## orthorhombic Ag1 Co1 La1 Si2 (F222)
DFT-r2SCAN results
cell volume per atom: 18.2 Å³ per atom

## orthorhombic Cu1 S3 Sc1 Sr1 (Cmcm), at 300 K
DFT-r2SCAN results
phononic part of the thermal conductivity for heat flow along the crystallographic a axis: 4.0 W/m-K
lattice thermal conductivity along [010]: 2.1 W/m-K
lattice thermal conductivity κl in the c direction: 2.2 W/m-K

## orthorhombic F3 Sr1 (Cmcm)
DFT-r2SCAN results
cell volume per atom: 14.3 Å³ per atom

## La5Pt2Sn (I4/mcm)
DFT-r2SCAN results
partial DOS of La 5d states at EF per eV and La atom: 0.90
partial DOS of La 4f states at EF per eV and La atom: 0.10
partial DOS of Pt 5d states at EF per eV and Pt atom: 0.13
partial DOS of Sn 5s states at EF per eV and Sn atom: 0.030
partial DOS of Sn 5p states at EF per eV and Sn atom: 0.28

## monoclinic Mn2 Pd8 Ti1 (C2/m)
DFT-r2SCAN results
remark: metallic, and in good metals electrons carry most of the heat
bulk/shear modulus ratio: 2.71
longitudinal wave velocity: 4.93 km/s
shear-wave speed cs: 2.45 km/s
mean sound velocity vm: 2.75 km/s
Debye characteristic temperature: 333 K
glass limit of κ_lat: 0.91 W/m-K

## orthorhombic BaZnF4 (barium zinc fluoride) (Cmc2_1)
PBE0 results
second-order elastic constant C33: 83.8 GPa
second-order elastic constant C44: 18.4 GPa
second-order elastic constant C66: 27.8 GPa

## cubic Bi12 O20 Sn1 (I23), Sn 3d5/2 core level
DFT-HSE06 results
core-level binding energy referenced to the VBM: 481.43 eV

## cubic N2 Np1 (Fm-3m)
DFT-r2SCAN results
crystal density: 12.33 g cm⁻³
decomposition energy (negative if stable): 160 meV atom⁻¹
atomisation energy per atom: 5.79 eV/atom
density of states at the Fermi level: 0.93 per eV per atom

## monoclinic Ba5 Pd4 Sr1 (C2/m)
DFT-r2SCAN results
elastic constant C11: 40.3 GPa
elastic constant C12: 11.4 GPa
elastic constant C13: 9.9 GPa
elastic constant C22: 36.6 GPa
elastic constant C23: 15.8 GPa
elastic constant C33: 24.5 GPa

## lead(111)/copper(100) interface, fit 2
r²SCAN+rVV10 results
work of separation (WoS): 1.90 J/m²
shortest distance across the interface: 2.68 Å
work function of Pb minus that of Cu: -0.860 eV

## orthorhombic O6 Pd2 Pt1 Zn1 (Cmmm), holes
HSE06 with spin–orbit coupling results
Seebeck coefficient S at T = 900 K and doping concentration 1e+18 cm⁻³: 66 uV/K
Seebeck coefficient S at T = 900 K and doping concentration 1e+19 cm⁻³: 83 uV/K
Seebeck coefficient S at T = 900 K and doping concentration 1e+20 cm⁻³: 187 uV/K
Seebeck coefficient S at T = 900 K and doping concentration 1e+21 cm⁻³: 114 uV/K

## tetragonal Ag4 Cd4 Cu1 In8 Li3 S20 (I-4)
DFT-r2SCAN results
cell volume per atom: 23.9 Å³ per atom